MnPtAu$_{2}$ [I4/mmm] | r²SCAN | unit cell volume (Z = 4): 261.6 Å³ | volume per atom: 16.35 Å³
bismuth-V | AM05 | unit cell volume: 60.06 Å³ | number of atoms in the cell: 2